{"formula": "T′-Nd2CuO4", "xc": "SevenNet-0 (machine-learned potential)", "cell volume V [Å³]": 194.8, "number of formula units Z": 2}
{"formula": "tetragonal BaCu2P4", "sg": "I4/mmm", "xc": "GGA-PBEsol", "cell volume V (Z = 2) [Å³]": 259.4}
{"formula": "tetragonal Sr4Ir4Ga2SiGe", "sg": "I4mm", "xc": "GGA-PBEsol", "cell volume V (24 atoms) [Å³]": 541.1}
{"formula": "tetragonal Sr2Mg5Ga3", "sg": "P-4m2", "xc": "r²SCAN", "cell volume V (10 atoms) [Å³]": 254.1}
{"formula": "rutile ZnF2", "xc": "GGA-PBEsol", "cell volume V [Å³]": 69.63, "number of formula units Z": 2, "volume per atom [Å³]": 11.60}
{"formula": "monoclinic In2GaAlO6", "sg": "Cm", "xc": "SevenNet-0+D3(BJ) (machine-learned potential)", "cell volume V (20 atoms) [Å³]": 237.3, "volume per atom [Å³]": 11.86}
{"formula": "Ti2W2PtC3", "sg": "P63/mmc", "xc": "GGA-PBEsol", "cell volume V (Z = 2) [Å³]": 182.7}
{"formula": "tetragonal ThNI", "sg": "P4/nmm", "xc": "HSE", "cell volume V [Å³]": 163.7, "number of formula units Z": 2}